DFT results

alpha-alumina (#167), interstitial C, defect formation energy minimized over growth conditions / r²SCAN with HSE06 band edges (remark: further charges may be stable) / formation energy with Fermi level at valence band top (charge +1) 5.40 eV / formation energy with Fermi level at valence band top (charge -1) 14.27 eV / formation energy with Fermi level at valence band top (charge -2) 19.88 eV
Cd3BeS4 (I-42m), Cd vacancy, site 2a at 0 0 0, in the growth that favours it most / r²SCAN with HSE06 band edges / formation energy with Fermi level at valence band top (charge +4) 0.86 eV / formation energy with Fermi level at valence band top (charge +2) 0.85 eV / formation energy with Fermi level at valence band top (charge +1) 2.10 eV / formation energy with Fermi level at valence band top (charge 0) 2.80 eV / formation energy with Fermi level at valence band top (charge -1) 3.15 eV / formation energy with Fermi level at valence band top (charge -2) 4.47 eV
Ti3GeO8 (#21), Ti monovacancy, Wyckoff position 4k (0.25, 0.25, 0.75), at the defect's most favourable chemical potential limit / r²SCAN with HSE06 band edges / formation energy with Fermi level at valence band top (charge +4) 2.73 eV / formation energy with Fermi level at valence band top (charge +1) 4.80 eV / formation energy with Fermi level at valence band top (charge 0) 5.97 eV / formation energy with Fermi level at valence band top (charge -1) 7.87 eV / formation energy with Fermi level at valence band top (charge -2) 10.29 eV / formation energy with Fermi level at valence band top (charge -3) 11.67 eV
Ba2Sr3As4 (P21/c), C on As's site, site 4e at 0.0 0.11 0.61, in the growth that favours it most / r²SCAN+rVV10 with HSE06 band edges / formation energy with Fermi level at valence band top (charge +2) 3.09 eV / formation energy with Fermi level at valence band top (charge +1) 2.83 eV / formation energy with Fermi level at valence band top (charge 0) 3.40 eV / formation energy with Fermi level at valence band top (charge -1) 4.38 eV